{"formula": "Ag3Ga2Mg3", "sg": "P-62m, #189", "xc": "DFT (r2SCAN)", "partial DOS of Ag 4d states at E_F per eV and Ag atom": 0.031, "partial DOS of Ga 4s states at E_F per eV and Ga atom": 0.064, "partial DOS of Ga 4p states at E_F per eV and Ga atom": 0.47}
{"formula": "Fm-3m CaO(100) on P4mm BaTiO3(110)", "xc": "r2SCAN+rVV10 with HSE06 band edges", "valence band lineup (CaO measured from BaTiO3) [eV]": 1.25, "conduction band lineup (CaO measured from BaTiO3) [eV]": 3.28}
{"formula": "Ac2Ag2In", "sg": "Cmmm, #65", "xc": "DFT (r2SCAN)", "ρλ along the worst axis [×10⁻¹⁶ Ω m²]": 25.0}
{"formula": "MnRh2S4", "sg": "I41/amd", "case": "Al substituting for Rh, 1 in 8", "xc": "r2SCAN+rVV10", "total magnetic moment per cell [μ_B]": 0.000, "maximum spin magnetic moment on a single atom [μ_B]": 4.162}
{"formula": "InS6Ti3", "sg": "P-3m1, #164", "xc": "r2SCAN+rVV10", "N(E_F) [per eV per atom]": 0.31}
{"formula": "NaCeVF6", "sg": "P-31c", "xc": "r2SCAN+U shifted to the HSE06 gap", "ordinary-ray index of refraction at a wavelength of 589 nm": 1.55, "refractive index n_c at 589 nm": 1.47}
{"formula": "CaHf2O6Sr", "sg": "Pmc21, #26", "xc": "DFT (r2SCAN)", "elastic constant C44 [GPa]": 106, "elastic constant C55 [GPa]": 101, "elastic constant C66 [GPa]": 91.5}
{"formula": "AlB2GaP4", "sg": "Amm2, #38", "case": "-1% biaxial strain in the (001) plane", "xc": "DFT-PBEsol", "lowest zone-centre optic mode frequency (negative when imaginary) [cm^-1]": 97.41}